[r2SCAN meta-GGA] NbTi3C4 [No. 166]: unit-cell volume (hexagonal axes, 24 atoms) = 250.3 Å³, volume per atom = 10.43 Å³